Simulation summary

We ran DFT-r2SCAN on orthorhombic CuCo3Y4 in Pmm2 and found that its majority-minus-minority spin polarisation of the current is 0.00 %, its lowest plasma frequency ωp along any direction is 1.43 eV, its largest principal value of the plasma frequency tensor is 1.76 eV, its ρλ is 42.1 10⁻¹⁶ Ω m², its ρλ along the best axis is 37.1 10⁻¹⁶ Ω m² and its ρλ figure of merit along the least favorable axis is 50.5 10⁻¹⁶ Ω m². We ran DFT-r2SCAN on cubic Rh7Nb in Fm-3m and found that its majority-minus-minority spin polarisation of the current is 0.00 %, its lowest plasma frequency ωp along any direction is 6.53 eV, its largest principal value of the plasma frequency tensor is 6.53 eV, its ρλ is 6.4 10⁻¹⁶ Ω m², its ρλ along the best axis is 6.4 10⁻¹⁶ Ω m² and its ρλ figure of merit along the least favorable axis is 6.4 10⁻¹⁶ Ω m². When trigonal LuTe2 in P-3m1 is calculated with r²SCAN+D4, the majority-minus-minority spin polarisation of the current is 0.00 %, the √⟨v_F²⟩ is 5.02 10⁵ m/s, the plasma frequency along the a axis is 3.98 eV, the intraband plasma frequency for b-axis polarisation is 3.98 eV, the c-axis plasma energy ħω_p is 3.19 eV and the lowest plasma frequency ωp along any direction is 3.19 eV. We ran DFT-r2SCAN on tetragonal MoTaN in P4/nmm and found that its majority-minus-minority spin polarisation of the current is 0.00 %, its lowest plasma frequency ωp along any direction is 2.05 eV, its largest principal value of the plasma frequency tensor is 6.62 eV, its ρλ is 13.2 10⁻¹⁶ Ω m², its ρλ along the best axis is 9.3 10⁻¹⁶ Ω m² and its ρλ figure of merit along the least favorable axis is 80.8 10⁻¹⁶ Ω m². When hexagonal InCu in P63/mmc is calculated with r²SCAN+rVV10, the majority-minus-minority spin polarisation of the current is 0.00 %, the √⟨v_F²⟩ is 11.50 10⁵ m/s, the lowest plasma frequency ωp along any direction is 8.98 eV, the ρλ is 7.4 10⁻¹⁶ Ω m², the ρλ along the best axis is 6.8 10⁻¹⁶ Ω m² and the ρλ figure of merit along the least favorable axis is 7.7 10⁻¹⁶ Ω m². When 1T-NbS2 in P-3m1 is calculated with DFT-r2SCAN, the majority-minus-minority spin polarisation of the current is 0.00 %, the lowest plasma frequency ωp along any direction is 2.42 eV, the largest principal value of the plasma frequency tensor is 5.24 eV, the ρλ is 13.0 10⁻¹⁶ Ω m², the ρλ along the best axis is 10.0 10⁻¹⁶ Ω m² and the ρλ figure of merit along the least favorable axis is 34.1 10⁻¹⁶ Ω m². We ran r²SCAN+rVV10 on tetragonal Ta5Ge2As in I4/mcm and found that its majority-minus-minority spin polarisation of the current is 0.00 %, its √⟨v_F²⟩ is 5.71 10⁵ m/s, its lowest plasma frequency ωp along any direction is 4.80 eV, its ρλ is 12.6 10⁻¹⁶ Ω m², its ρλ along the best axis is 12.4 10⁻¹⁶ Ω m² and its ρλ figure of merit along the least favorable axis is 13.0 10⁻¹⁶ Ω m². We ran DFT-r2SCAN on hexagonal GaHfCu2 in P63/mmc and found that its majority-minus-minority spin polarisation of the current is 0.00 %, its lowest plasma frequency ωp along any direction is 3.76 eV, its largest principal value of the plasma frequency tensor is 4.11 eV, its ρλ is 16.0 10⁻¹⁶ Ω m², its ρλ along the best axis is 14.6 10⁻¹⁶ Ω m² and its ρλ figure of merit along the least favorable axis is 16.9 10⁻¹⁶ Ω m². When hexagonal Ti6HfSc2 in P6/mmm is calculated with DFT-r2SCAN, the majority-minus-minority spin polarisation of the current is 0.00 %, the lowest plasma frequency ωp along any direction is 2.28 eV, the largest principal value of the plasma frequency tensor is 3.18 eV, the ρλ is 21.9 10⁻¹⁶ Ω m², the ρλ along the best axis is 15.6 10⁻¹⁶ Ω m² and the ρλ figure of merit along the least favorable axis is 27.5 10⁻¹⁶ Ω m². We ran DFT-r2SCAN on orthorhombic Ga3Y3Si in Imm2 and found that its majority-minus-minority spin polarisation of the current is 32 %, its lowest plasma frequency ωp along any direction is 2.74 eV, its largest principal value of the plasma frequency tensor is 3.87 eV, its ρλ is 22.2 10⁻¹⁶ Ω m², its ρλ along the best axis is 15.7 10⁻¹⁶ Ω m² and its ρλ figure of merit along the least favorable axis is 30.0 10⁻¹⁶ Ω m².